{"formula": "Zn3Hg5Se4Te4", "sg": "P3m1", "case": "Cm order with 50% unlike pairs", "xc": "r²SCAN", "E − E(Cm order, 58% unlike pairs) [meV/atom]": -8.359}